Calculated properties

L12 WCo₃ | r²SCAN | log moment slope with log volume 1.88 | hydrostatic bulk modulus 295 GPa
TiCrRh₆ (P4/mmm) | r²SCAN | log moment slope with log volume 1.72 | hydrostatic bulk modulus 242 GPa
La₁₁V₁₂O₃₆ (P1) | r²SCAN+U | log moment slope with log volume 0.29 | hydrostatic bulk modulus 175 GPa
YCo₂Zn₅ (Immm) | r²SCAN | log moment slope with log volume 0.97 | hydrostatic bulk modulus 89.1 GPa